r²SCAN+U run on NiVF8 (P2/c) finished: volume of the unit cell = 250.4 Å³, number of atoms in the cell = 20, volume per atom = 12.52 Å³
WC run on ordered Mg₀.₄Cd₀.₃Hg₀.₃S₀.₂Se₀.₈ (Pm) finished: unit cell volume (20 atoms) = 538.1 Å³
PBEsol run on Au2 Cd1 Pb1 S3 Te1 (Cm) finished: cell volume = 423.4 Å³, number of atoms in the cell = 16
r²SCAN run on TcOs3 (P63/mmc) finished: volume of the conventional unit cell = 112.2 Å³, number of atoms in the cell = 8